First-principles data

Compound	Symmetry	Theory	Result	measured
monoclinic F4LiSnTl	P2_1/m	r²SCAN	E_above_hull 64 meV atom⁻¹; E_coh per atom 3.93 eV atom⁻¹; volumetric mass density 5.67 g/cm³; E_form (SOC) -2.410 eV atom⁻¹	-
monoclinic F2O4V3	Pc	r2SCAN+U	E_above_hull 7 meV atom⁻¹; volumetric mass density 4.43 g/cm³	-
monoclinic Br4Cl2In2Np	C2/m	r2SCAN+U	E_above_hull 135 meV atom⁻¹; volumetric mass density 4.49 g/cm³	-
monoclinic FrMnSe2	C2/c	r2SCAN+rVV10	E_above_hull 55 meV atom⁻¹; volumetric mass density 5.42 g/cm³; E_form (SOC) -1.049 eV atom⁻¹	-
rhombohedral AgF6Re	R-3	r²SCAN	E_above_hull 0.0 meV atom⁻¹; E_coh per atom 4.05 eV atom⁻¹; volumetric mass density 5.49 g/cm³; E_form (SOC) -2.082 eV atom⁻¹	-
monoclinic Ga11LaO20Sr2	Cm	r²SCAN	E_above_hull 8 meV atom⁻¹; E_coh per atom 5.18 eV atom⁻¹; volumetric mass density 5.39 g/cm³	-
K2(PF6)Br	C2/m	r²SCAN	E_above_hull 22 meV atom⁻¹; E_coh per atom 3.96 eV atom⁻¹; volumetric mass density 2.73 g/cm³	-
monoclinic Cu2MgMn4O24P6	C2	r2SCAN+U	E_above_hull 110 meV atom⁻¹; volumetric mass density 3.42 g/cm³	-
tetragonal FeIn2S4	I-42m	r2SCAN+rVV10	E_above_hull 36 meV atom⁻¹; E_coh per atom 3.89 eV atom⁻¹; volumetric mass density 4.08 g/cm³	FeIn2S4 (indite, Fd-3m): density 4.67 g/cm³
Sc2PdPtSb2	Pm	r²SCAN	E_above_hull 2 meV atom⁻¹; E_coh per atom 5.04 eV atom⁻¹; volumetric mass density 8.25 g/cm³; E_form (SOC) -1.212 eV atom⁻¹	-
Tl2NpS2Cl2	C2/m	r2SCAN+rVV10	E_above_hull 68 meV atom⁻¹; E_coh per atom 4.05 eV atom⁻¹; volumetric mass density 6.28 g/cm³; E_form (SOC) -1.368 eV atom⁻¹	-
LiAc(SO4)2	P-3m1	r²SCAN	E_above_hull 5 meV atom⁻¹; E_coh per atom 5.08 eV atom⁻¹; volumetric mass density 4.40 g/cm³; E_form (SOC) -2.269 eV atom⁻¹	-
monoclinic Cs2KPaSe4	P2/m	r2SCAN+rVV10	E_above_hull 0.0 meV atom⁻¹; E_coh per atom 4.10 eV atom⁻¹; volumetric mass density 4.98 g/cm³; E_form (SOC) -1.590 eV atom⁻¹	-
monoclinic GaNaO5Te	C2/c	r²SCAN	E_above_hull 0.0 meV atom⁻¹; E_coh per atom 4.18 eV atom⁻¹; volumetric mass density 5.03 g/cm³; E_form (SOC) -1.626 eV atom⁻¹	-
triclinic C11H9Br3Cu2N2O2	P-1	r2SCAN+rVV10	E_above_hull 237 meV atom⁻¹; E_coh per atom 4.81 eV atom⁻¹; volumetric mass density 2.69 g/cm³	-
orthorhombic Cs2F4Sn	Cmcm	r²SCAN	E_above_hull 12 meV atom⁻¹; E_coh per atom 3.91 eV atom⁻¹; volumetric mass density 4.20 g/cm³; E_form (SOC) -2.743 eV atom⁻¹	-